| crystal | space group | system | method | remark | result | experiment |
|---|---|---|---|---|---|---|
| Ga5PtRh4 | #123 | - | DFT (r2SCAN) | - | Rh 4d contribution to N(E_F) in states per eV per Rh atom 0.44; Pt 5d contribution to N(E_F) in states per eV per Pt atom 0.40; Ga 4s contribution to N(E_F) in states per eV per Ga atom 0.058; Ga 4p contribution to N(E_F) in states per eV per Ga atom 0.16 | - |
| GdB12 | #225 | - | DFT (r2SCAN) | - | elastic shear modulus 213 GPa; Young's modulus 483 GPa; Poisson's coefficient ν 0.14; calculated density 4.50 g/cm³; bulk modulus under hydrostatic loading 221 GPa; A_U 0.18 | density 4.475 g/cm³ (cubic) |
| AuPt2Ti3 | #123 | - | PET-OMat-S (machine-learned potential) | - | volume 16.4 A^3/atom | - |
| AlZnAgTe3 | #8 | - | r²SCAN0 | - | calculated E_g^dir 2.477 eV | - |
| ordered Ba0.5Ca0.5Te | #194 | - | SCAN+rVV10 | - | volume 37.3 A^3/atom | - |
| AuPt5La8 | #82 | - | DFT (r2SCAN) | - | Fermi-level DOS including spin-orbit effects 0.98 per eV per atom | - |
| K2PtCl6(111)/AlSb(110) heterojunction | - | - | r²SCAN+rVV10 with HSE06 band edges | - | VBM of K2PtCl6 relative to AlSb -2.18 eV; CBM of K2PtCl6 relative to AlSb -0.813 eV | - |
| ZnO(11-20)/Lu2WO6(100) heterojunction | - | - | r²SCAN+rVV10 with HSE06 band edges | - | VBM of ZnO relative to Lu2WO6 1.75 eV; CBM of ZnO relative to Lu2WO6 -0.470 eV | - |
| Mg3Ru2CuSn3 | P-62m | - | DFT (r2SCAN) | - | Fermi-level DOS including spin-orbit effects 0.41 per eV per atom | - |
| TlKO2 | #166 | - | PBEsol+D4 | doubtful | static relative permittivity 13.1 | - |
| SnY4C2S | #187 | - | DFT (r2SCAN) | - | reflectivity at 450 nm 32 %; reflectivity at 550 nm 41 %; reflectivity at 633 nm 43 %; reflectivity at 650 nm 43 % | - |
| AlRuFeNb | #129 | (111) face, spin-paired calculation | DFT (r2SCAN) | - | work function φ 4.15 eV | - |
| In2CaTe4 | #87 | - | r²SCAN+rVV10 | - | In 5s PDOS per atom integrated over occupied states 1.1; DOS-weighted average of E − E_VBM over occupied In 5s states -5.45 eV; In 5p PDOS per atom integrated over occupied states 1.7; Te 5s PDOS per atom integrated over occupied states 1.8; DOS-weighted average of E − E_VBM over occupied Te 5s states -10.25 eV; Te 5p PDOS per atom integrated over occupied states 4.6 | - |
| Np3LiK2S8 | #1 | - | r²SCAN+rVV10 | - | valence-band effective DOS at 300 K 9.7e+19 per cm³; energy separation to the next valence band of the same spin 0.01 eV; energy separation between the spin-up and spin-down valence-band maxima 0.76 eV | - |
| CuZn2InSe4 | I-42m | - | a thermal average over PBEsol's bands (fitted to HSE06's) | - | HSE06 conductivity effective mass of electrons 0.127 m_e | - |
| HfTa5Nb6 | Immm | - | DFT (r2SCAN) | - | product of resistivity and electron mean free path along the least favourable axis 7.46 ×10⁻¹⁶ Ω m² | - |